compound  symmetry  case  functional  result  experiment
monoclinic TaTi<sub>5</sub>C<sub>6</sub>  C2/m, monoclinic  -  r2SCAN  electronic density of states N(E<sub>F</sub>) with SO coupling 0.18 per eV per atom; cohesive energy with SOC 7.35 eV per atom  -
Rh(111) coating on ZrO<sub>2</sub>(110) (polar orthorhombic hafnia structure)  -  -  r2SCAN+rVV10 with HSE06 band edges  Schottky barrier to the conduction band 2.66 eV  -
SrV3O8  C2/c  -  r2SCAN+U  formation enthalpy -2.64 eV per atom  -
Zr3Ir2PtAl3  P-62m  -  r2SCAN  principal component of the electric field gradient at the zirconium site 5.55 ×10²¹ V/m²; η<sub>Q</sub>(Zr) 0.33; Zr quadrupolar coupling magnitude 23.6 MHz; maximum zirconium nuclear quadrupole resonance (NQR) frequency 6.93 MHz; principal component of the electric field gradient at the aluminum site 1.06 ×10²¹ V/m²; η<sub>Q</sub>(Al) 0.23  -
trigonal PuAgLiCl<sub>6</sub>  P-31c, trigonal  -  r2SCAN+U  principal component of the electric field gradient at the lithium site -0.015 ×10²¹ V/m²; η<sub>Q</sub>(Li) 0.57; Li quadrupolar coupling magnitude 0.015 MHz; maximum lithium nuclear quadrupole resonance (NQR) frequency 0.008 MHz; principal component of the electric field gradient at the silver site -0.59 ×10²¹ V/m²; η<sub>Q</sub>(Ag) 0.23  -
hexagonal Ni<sub>3</sub>FeMo<sub>2</sub>  P6<sub>3</sub>/mmc, hexagonal  -  r2SCAN  real part of the relative permittivity at 633 nm -4.4; ε<sub>2</sub> at 633 nm 38  -
orthorhombic SnCuBaSb  Cmcm, orthorhombic  -  r2SCAN+rVV10  ε″ (interband, 3 eV) 10; ε″ (interband, 5 eV) 7.9  -
Sc3CS2  Immm  (001) surface, ending in S over Sc  r2SCAN  surface energy γ 0.87 J m⁻²  -
Ca3Cr2Si3O12  Ia-3d  -  PBE+D3  lattice parameter a 12.023 Å  a = 11.97 Å (uvarovite)
cubic Ba<sub>4</sub>NaB<sub>3</sub>N<sub>6</sub>  Im-3m, cubic  -  r2SCAN  frequency of the most intense Raman mode 1039 cm⁻¹; percent of the area under the Raman spectrum due to the strongest band 61; absolute Raman scattering efficiency of the strongest line 140 ×10⁻⁹ per cm per sr; differential Raman cross section per unit volume summed over all lines 230 ×10⁻⁹ per cm per sr; orientationally averaged clamped-ion permittivity 4.04  -
Sm-type Gd  -  -  r2SCAN  net magnetization 0.00 μB/atom  Gd (P63/mmc): saturation moment per atom 7.6 μB (from low-temperature saturation magnetisation)
monoclinic C<sub>12</sub>H<sub>12</sub>Cl<sub>2</sub>N<sub>2</sub>Pt  C2/c, monoclinic  -  r2SCAN+rVV10  nearest-neighbour H–C distance 1.08 Å; nearest-neighbour N–C distance 1.34 Å; minimum C–C interatomic distance 1.38 Å; nearest-neighbour N–Pt distance 2.01 Å; nearest-neighbour Pt–Cl distance 2.30 Å  -